First-principles data

r²SCAN+rVV10 run on ordered Mg0.8Cd0.2Se in #156 finished: Mg-projected ⟨ω_ph⟩ = 248 cm-1, Cd-projected ⟨ω_ph⟩ = 102 cm-1, Se-projected ⟨ω_ph⟩ = 137 cm-1
r2SCAN run on CaNb3O8 in #8 finished: DOS-weighted average phonon frequency ω_av = 349 cm-1, first-moment Debye temperature = 669 K, width of the largest phonon bandgap = 70 cm-1, phonon zero-point energy E_ZP = 64.9 meV/atom, specific isochoric heat capacity c_v at T = 298 K = 0.520 J/(g K)
r2SCAN run on Tl3ThF7 in #63 finished: Tl-projected ⟨ω_ph⟩ = 51 cm-1, Th-projected ⟨ω_ph⟩ = 127 cm-1, F-projected ⟨ω_ph⟩ = 220 cm-1